According to r2SCAN+U, Ga2V4O9 (space group C2/c) has a mean Ga Bader volume of 7.1 Å3, a mean V Bader volume of 7.9 Å3 and a mean O Bader volume of 11.6 Å3.
At the r2SCAN level, monoclinic RbV₃O₈ (space group P2₁/m) shows a distance to the convex hull of 0.0 meV/atom, a cohesive energy E_c of 5.65 eV atom⁻¹ and a crystallographic density D_x of 3.66 g/cm³.
At the r2SCAN level, cubic BaY₂O₄ (space group Fd3̄m) shows a hole effective mass m_h* harmonically averaged over directions of 1.434 m₀.
At the r2SCAN+rVV10 level, orthorhombic Ba₂BeAs₂ (space group Ibam) shows a distance to the convex hull of 0.0 meV/atom, a cohesive energy E_c of 4.00 eV atom⁻¹ and a crystallographic density D_x of 5.07 g/cm³.